Calculated properties

With r2SCAN, we obtain for SrCa6Mg5 in Cmmm a colour CIELAB (L*) of 84, a colour CIELAB (a*) of 1, a colour CIELAB (b*) of 4 and a colour CIELAB (C*) of 4.

Calculations on Sc4Ni2RhGa in R-3m with r2SCAN yield a colour CIELAB (L*) of 69, a colour CIELAB (a*) of 2, a colour CIELAB (b*) of 0.00 and a colour CIELAB (C*) of 2.

With r2SCAN, we obtain for Zr2Pd2Cu2InAl in P-4m2 a colour CIELAB (L*) of 70, a colour CIELAB (a*) of 4, a colour CIELAB (b*) of 2 and a colour CIELAB (C*) of 5.

With r2SCAN, we obtain for La5ON4 in Immm, orthorhombic a colour CIELAB (L*) of 51, a colour CIELAB (a*) of -2, a colour CIELAB (b*) of -1 and a colour CIELAB (C*) of 2.

Calculations on Zn5GaAl2 in Pbam with r2SCAN yield a colour CIELAB (L*) of 91, a colour CIELAB (a*) of 2, a colour CIELAB (b*) of -5 and a colour CIELAB (C*) of 5.

Calculations on TiVGaN in P-3m1, trigonal with r2SCAN yield a colour CIELAB (L*) of 78, a colour CIELAB (a*) of 2, a colour CIELAB (b*) of 3 and a colour CIELAB (C*) of 4.

With r²SCAN+rVV10, we obtain for BaBiSb in Cmcm, orthorhombic a colour CIELAB (L*) of 70, a colour CIELAB (a*) of 6, a colour CIELAB (b*) of 4 and a colour CIELAB (C*) of 8.

Calculations on AuZn2Sn4 in R-3m, rhombohedral with r2SCAN yield a colour CIELAB (L*) of 90, a colour CIELAB (a*) of 1, a colour CIELAB (b*) of 3 and a colour CIELAB (C*) of 3.

With r²SCAN+rVV10, we obtain for CaAgBi in Pnma, orthorhombic a colour CIELAB (L*) of 76, a colour CIELAB (a*) of -1, a colour CIELAB (b*) of -4 and a colour CIELAB (C*) of 4.

Calculations on Mg2Pt9Bi in P4/mmm, tetragonal with r2SCAN yield a colour CIELAB (L*) of 84, a colour CIELAB (a*) of 0.00, a colour CIELAB (b*) of 3 and a colour CIELAB (C*) of 3.

With r²SCAN+rVV10, we obtain for Y2GeSb in Cmcm, orthorhombic a colour CIELAB (L*) of 71, a colour CIELAB (a*) of -1, a colour CIELAB (b*) of -3 and a colour CIELAB (C*) of 3.

With r2SCAN, we obtain for Sr3Ru2Ge7 in Cmmm a colour CIELAB (L*) of 75, a colour CIELAB (a*) of 3, a colour CIELAB (b*) of -1 and a colour CIELAB (C*) of 3.

With r²SCAN+rVV10, we obtain for Sr2InBiP in P21/m, monoclinic a colour CIELAB (L*) of 64, a colour CIELAB (a*) of 5, a colour CIELAB (b*) of -5 and a colour CIELAB (C*) of 7.

With r2SCAN, we obtain for YScSn2 in Pmc21, orthorhombic a colour CIELAB (L*) of 73, a colour CIELAB (a*) of 2, a colour CIELAB (b*) of -1 and a colour CIELAB (C*) of 2.

Calculations on Mg3TiNi2 in Fd-3m, cubic with r2SCAN yield a colour CIELAB (L*) of 82, a colour CIELAB (a*) of -3, a colour CIELAB (b*) of -3 and a colour CIELAB (C*) of 5.

Calculations on Pd3PtIn2Te6 in P-3m1, trigonal with r²SCAN+rVV10 yield a colour CIELAB (L*) of 83, a colour CIELAB (a*) of -1, a colour CIELAB (b*) of 3 and a colour CIELAB (C*) of 4.

Calculations on RhPd3Cu2 in P4/mmm, tetragonal with r2SCAN yield a colour CIELAB (L*) of 86, a colour CIELAB (a*) of 0.00, a colour CIELAB (b*) of 4 and a colour CIELAB (C*) of 4.

Calculations on NiIr2 in I4/mmm, tetragonal with r2SCAN yield a colour CIELAB (L*) of 88, a colour CIELAB (a*) of 3, a colour CIELAB (b*) of 1 and a colour CIELAB (C*) of 3.

With r2SCAN, we obtain for LaHfIr2Al in I-4m2, tetragonal a colour CIELAB (L*) of 74, a colour CIELAB (a*) of -3, a colour CIELAB (b*) of -2 and a colour CIELAB (C*) of 4.

Calculations on LaY2Ag2Al7 in R-3m, rhombohedral with r2SCAN yield a colour CIELAB (L*) of 81, a colour CIELAB (a*) of -2, a colour CIELAB (b*) of 2 and a colour CIELAB (C*) of 3.

Calculations on La2NiAg2 in C2/m, monoclinic with r2SCAN yield a colour CIELAB (L*) of 78, a colour CIELAB (a*) of 2, a colour CIELAB (b*) of 2 and a colour CIELAB (C*) of 3.

With r2SCAN, we obtain for Sr3Ni6As2P4 in Immm, orthorhombic a colour CIELAB (L*) of 70, a colour CIELAB (a*) of 6, a colour CIELAB (b*) of 14 and a colour CIELAB (C*) of 16.

Calculations on Hf2Nb2Zn in I4/mmm, tetragonal with r2SCAN yield a colour CIELAB (L*) of 78, a colour CIELAB (a*) of 5, a colour CIELAB (b*) of -2 and a colour CIELAB (C*) of 6.

With r2SCAN, we obtain for Gd5Mg3 in P4/mmm, tetragonal a colour CIELAB (L*) of 79, a colour CIELAB (a*) of -1, a colour CIELAB (b*) of 4 and a colour CIELAB (C*) of 4.